Calculated properties

Pd2CuZn (P4/mmm), non-spin-polarized by r²SCAN → bulk modulus 169 GPa